Simulation summary

Compound & Symmetry & Method & Result \\
\hline
gray As & R-3m & PET-OMat-S (machine-learned potential) & unit cell volume (hexagonal axes, 6 atoms) 135.4 Å³ \\
Nb2W4Mo3 & P-3m1 & DFT (PBEsol) & unit cell volume 143.2 Å³; number of atoms in the cell 9 \\